DFT-r2SCAN predicts that Y2TaPt3Si4 in P-4m2 has a CIELAB lightness L* of 76, a CIELAB red-green coordinate a* of 2, a colour coordinate b* of 4 and a C* value in CIELAB color space of 5.

DFT-r2SCAN gives RhAl2O5 in C2/c a formation energy per atom of -2.36 eV atom⁻¹.

DFT-r2SCAN predicts that Pt7ZrSi2 in I4/mmm has an electronic DOS at the Fermi energy of 0.21 per eV per atom.

DFT-r2SCAN predicts that PbPdDy in P-62m has a CIELAB lightness L* of 76, a CIELAB red-green coordinate a* of 8, a colour coordinate b* of 3 and a C* value in CIELAB color space of 8.

DFT-r2SCAN predicts that Ni9Mn2Zr in P4/mmm has an incompressibility of 182 GPa.

DFT-r2SCAN predicts that Ga2Pt2MgY in P-3m1 has a R(450 nm) of 35 %, a R(550 nm) of 53 %, a R(633 nm) of 61 % and a R(650 nm) of 63 %.

r2SCAN+rVV10 shifted to the HSE06 gap gives UPbTl2Se4 in P2/m a theoretical energy difference ΔE (absorption onset minus band gap) of 0.58 eV, an absorption threshold for vertical transitions at α = 10 μm⁻¹ of 2.53 eV, an α_direct at λ = 589 nm of 2.3 per μm and an ideal solar cell efficiency η (thickness L = 0.5 μm, direct absorption) of 15.3 %.

DFT-r2SCAN predicts that KLiSe in P4/nmm has an ε(0) of 7.8.